crystal, theory, unit-cell volume [Å³], number of atoms in the cell
chalcopyrite copper gallium diselenide, revPBE, 372.2, 16